Calculated properties

At the r2SCAN+rVV10 level, LaHO in P4/nmm shows a net magnetization of 0.00 μ_B/atom.

At the HSE06 level, Al_{Zn} in trigonal ordered Mg0.5Zn0.5O in P3m1 shows a trap level Et − Ev (+/0) of 3.46 eV and a trap depth Ec − Et (+/0) of 0.08 eV.

According to r2SCAN+rVV10, InP(100) (F-43m) covered by MgAl2O4(100) (Fd-3m), coincidence cell 2 has a minimum distance across the interface d_min of 2.14 Å.

At the r2SCAN+U level, monoclinic Mn4Y3CaO12 in Pm shows a n(Y 4d) per atom summed over filled states of 1.2, a mean energy of the filled yttrium 4d states measured from the Fermi level of -4.48 eV, a n(Mn 3d) per atom summed over filled states of 4.9, a mean energy of the filled manganese 3d states measured from the Fermi level of -4.58 eV, a n(O 2p) per atom summed over filled states of 5.0 and a mean energy of the filled oxygen 2p states measured from the Fermi level of -3.99 eV.

According to PBEsol, Cu3Ge in Pm-3m has a density of states N(E) averaged over approximately EF ± 0.2 eV of 0.319 states/eV per atom, an average Fermi velocity of 9.690 10⁵ m/s, an isotropically averaged Drude plasma energy of 8.331 eV and a direction-averaged ρλ of 7.327 10⁻¹⁶ Ω m².

According to HSE06, tetragonal Pt3DyB in P4mm has a thermopower of the undoped material at 300 K assuming DOS-proportional scattering of 5 μV/K, a thermopower of the undoped material at 600 K assuming DOS-proportional scattering of 4 μV/K and a thermopower of the undoped material at 900 K assuming DOS-proportional scattering of 3 μV/K.

At the r2SCAN shifted to the HSE06 gap+SOC level, trigonal BiMgRaH in P3m1 shows a n⊥c (λ = 589 nm) of 4.05 and a refractive index along the c axis at 589 nm of 3.49.

According to r2SCAN+rVV10, orthorhombic ordered Cs0.5Rb0.5Li2Sb in Pmm2 has a convex hull distance ΔE_hull of 3 meV atom⁻¹, an atomization energy per atom of 2.40 eV atom⁻¹, a mass density of 3.35 g/cc and a ΔEf with SOC of -0.690 eV atom⁻¹.